Calculated properties

r²SCAN+U run on Ba3Y2NpO9 [Immm, #71] finished: magnitude of m_s(Np) with SOC = 0.97 μB
r²SCAN run on SrSnB2S6 [R-3, #148] finished: average electron effective mass = 0.90 m0
r²SCAN+rVV10 with HSE06 band edges run on 2H-molybdenum disulfide [P63/mmc, #194], substitutional Si impurity at the Mo site (Si_Mo) finished: number of unpaired electrons in the -1 charge state = 1, number of unpaired electrons in the -2 charge state = 0.00
r²SCAN run on YAg2Sb2 [Cmcm] finished: spectral reflectance R(λ) at 450 nm = 48 %, spectral reflectance R(λ) at 550 nm = 46 %, spectral reflectance R(λ) at 633 nm = 47 %, spectral reflectance R(λ) at 650 nm = 48 %
r²SCAN+rVV10 run on cotunnite (PbCl2) [Pnma], (100) surface, ending in Cl over Cl and Pb, from the bulk band edges finished: surface EA = 3.48 eV
HSE06 run on Mo4PoTe7 [P-3m1, #164] finished: computed bandgap energy = 1.17 eV
HSE06 run on CH3N2ORb [Pbca] finished: computed bandgap energy = 5.95 eV
r²SCAN run on Mg16OS15(321) surface [I-43m, #217] finished: surface energy γ = 0.94 J/m²